Computed values

At the r²SCAN level, Hf3Zr2Fe2 (#12) (remark: metallic, and in good metals electrons carry most of the heat) shows a bulk-to-shear modulus ratio of 2.40, a v_l of 4.10 km/s, a transverse sound velocity of 2.12 km/s, a Debye-averaged speed of sound of 2.37 km/s, a θ_Debye of 264 K and a minimum phonon thermal conductivity of 0.65 W/(m·K).